Computed values

r2SCAN+U gives trigonal RbW₃Cl₉ [P-3] an isochoric heat capacity (50 K) of 110 J/(mol K), an isochoric heat capacity (100 K) of 199 J/(mol K), an isochoric heat capacity (200 K) of 277 J/(mol K), an isochoric heat capacity (298 K) of 300 J/(mol K), an isochoric heat capacity (600 K) of 318 J/(mol K) and an isochoric heat capacity (1000 K) of 322 J/(mol K).
r2SCAN predicts that TaCo2B4 [Immm] has an isochoric heat capacity (50 K) of 9.1 J/(mol K), an isochoric heat capacity (100 K) of 39.2 J/(mol K), an isochoric heat capacity (200 K) of 86.8 J/(mol K), an isochoric heat capacity (298 K) of 118.3 J/(mol K), an isochoric heat capacity (600 K) of 156.1 J/(mol K) and an isochoric heat capacity (1000 K) of 167.3 J/(mol K).
r2SCAN gives monoclinic Zn₃Se₂S [Cc] an isochoric heat capacity (50 K) of 44.4 J/(mol K), an isochoric heat capacity (100 K) of 91.8 J/(mol K), an isochoric heat capacity (200 K) of 129.0 J/(mol K), an isochoric heat capacity (298 K) of 139.8 J/(mol K), an isochoric heat capacity (600 K) of 147.0 J/(mol K) and an isochoric heat capacity (1000 K) of 148.8 J/(mol K).
r2SCAN gives antifluorite Ca₂Si an isochoric heat capacity (50 K) of 17.1 J/(mol K), an isochoric heat capacity (100 K) of 45.3 J/(mol K), an isochoric heat capacity (200 K) of 65.1 J/(mol K), an isochoric heat capacity (298 K) of 70.2 J/(mol K), an isochoric heat capacity (600 K) of 73.5 J/(mol K) and an isochoric heat capacity (1000 K) of 74.4 J/(mol K).
r2SCAN gives AgZr2(PO4)3 [R-3c] an isochoric heat capacity (50 K) of 67 J/(mol K), an isochoric heat capacity (100 K) of 140 J/(mol K), an isochoric heat capacity (200 K) of 239 J/(mol K), an isochoric heat capacity (298 K) of 301 J/(mol K), an isochoric heat capacity (600 K) of 391 J/(mol K) and an isochoric heat capacity (1000 K) of 425 J/(mol K).
r2SCAN+U predicts that trigonal RbFe(SO₄)₂ [P-3] has an isochoric heat capacity (50 K) of 48 J/(mol K), an isochoric heat capacity (100 K) of 98 J/(mol K), an isochoric heat capacity (200 K) of 160 J/(mol K), an isochoric heat capacity (298 K) of 198 J/(mol K), an isochoric heat capacity (600 K) of 258 J/(mol K) and an isochoric heat capacity (1000 K) of 282 J/(mol K).
r2SCAN predicts that monoclinic Sm₂OS₂ [P2₁/c] has an isochoric heat capacity (50 K) of 28.0 J/(mol K), an isochoric heat capacity (100 K) of 64.5 J/(mol K), an isochoric heat capacity (200 K) of 99.0 J/(mol K), an isochoric heat capacity (298 K) of 111.5 J/(mol K), an isochoric heat capacity (600 K) of 121.0 J/(mol K) and an isochoric heat capacity (1000 K) of 123.5 J/(mol K).
r2SCAN+U predicts that CaNiP4O12 [C2/c] has an isochoric heat capacity (50 K) of 43 J/(mol K), an isochoric heat capacity (100 K) of 113 J/(mol K), an isochoric heat capacity (200 K) of 220 J/(mol K), an isochoric heat capacity (298 K) of 284 J/(mol K), an isochoric heat capacity (600 K) of 382 J/(mol K) and an isochoric heat capacity (1000 K) of 419 J/(mol K).
r2SCAN gives tetragonal ordered In₀.₅Al₀.₅P [I-42d] an isochoric heat capacity (50 K) of 9.8 J/(mol K), an isochoric heat capacity (100 K) of 21.4 J/(mol K), an isochoric heat capacity (200 K) of 36.8 J/(mol K), an isochoric heat capacity (298 K) of 43.0 J/(mol K), an isochoric heat capacity (600 K) of 48.0 J/(mol K) and an isochoric heat capacity (1000 K) of 49.2 J/(mol K).
r2SCAN+rVV10 gives hexagonal Eu₄OBr₆ [P6₃mc] an isochoric heat capacity (50 K) of 143 J/(mol K), an isochoric heat capacity (100 K) of 217 J/(mol K), an isochoric heat capacity (200 K) of 254 J/(mol K), an isochoric heat capacity (298 K) of 264 J/(mol K), an isochoric heat capacity (600 K) of 272 J/(mol K) and an isochoric heat capacity (1000 K) of 274 J/(mol K).
r2SCAN predicts that Y3MnGaS7 [P63] has an isochoric heat capacity (50 K) of 66 J/(mol K), an isochoric heat capacity (100 K) of 162 J/(mol K), an isochoric heat capacity (200 K) of 247 J/(mol K), an isochoric heat capacity (298 K) of 274 J/(mol K), an isochoric heat capacity (600 K) of 293 J/(mol K) and an isochoric heat capacity (1000 K) of 296 J/(mol K).
r2SCAN+rVV10 gives ZrTe5 [Cmcm] an isochoric heat capacity (50 K) of 75.0 J/(mol K), an isochoric heat capacity (100 K) of 118.8 J/(mol K), an isochoric heat capacity (200 K) of 140.4 J/(mol K), an isochoric heat capacity (298 K) of 145.2 J/(mol K), an isochoric heat capacity (600 K) of 148.8 J/(mol K) and an isochoric heat capacity (1000 K) of 149.4 J/(mol K).
r2SCAN+rVV10 predicts that WMoTeSe3 [P-6m2] has an isochoric heat capacity (50 K) of 35.4 J/(mol K), an isochoric heat capacity (100 K) of 86.4 J/(mol K), an isochoric heat capacity (200 K) of 127.8 J/(mol K), an isochoric heat capacity (298 K) of 139.2 J/(mol K), an isochoric heat capacity (600 K) of 147.0 J/(mol K) and an isochoric heat capacity (1000 K) of 148.8 J/(mol K).
r2SCAN predicts that ScPO4 [P63mc] has an isochoric heat capacity (50 K) of 26.4 J/(mol K), an isochoric heat capacity (100 K) of 46.8 J/(mol K), an isochoric heat capacity (200 K) of 78.6 J/(mol K), an isochoric heat capacity (298 K) of 99.0 J/(mol K), an isochoric heat capacity (600 K) of 129.0 J/(mol K) and an isochoric heat capacity (1000 K) of 141.0 J/(mol K). Experiment gives ScPO4 (I41/amd) a heat capacity of 93.05 J/(mol K) (298 K).
r2SCAN predicts that orthorhombic CaZnZr₂N₄ [Cmcm] has an isochoric heat capacity (50 K) of 24.8 J/(mol K), an isochoric heat capacity (100 K) of 68.0 J/(mol K), an isochoric heat capacity (200 K) of 128.0 J/(mol K), an isochoric heat capacity (298 K) of 157.6 J/(mol K), an isochoric heat capacity (600 K) of 186.4 J/(mol K) and an isochoric heat capacity (1000 K) of 194.4 J/(mol K).
r2SCAN gives cubic NiIr₇ [Fm-3m] an isochoric heat capacity (50 K) of 59.2 J/(mol K), an isochoric heat capacity (100 K) of 138.4 J/(mol K), an isochoric heat capacity (200 K) of 180.8 J/(mol K), an isochoric heat capacity (298 K) of 191.2 J/(mol K), an isochoric heat capacity (600 K) of 197.6 J/(mol K) and an isochoric heat capacity (1000 K) of 198.4 J/(mol K).